First-principles data

When Bi2 O1 S2 [P4/nmm] (at 2 GPa) is calculated with r²SCAN+D3(BJ), the electron effective mass is 0.22 mₑ.
We ran HSE06+D3 on C₂H₆Cl₅SeTa [Cmc2₁] (at 0.5 GPa) (remark: doubtful) and found that its electron effective mass is 4.57 mₑ.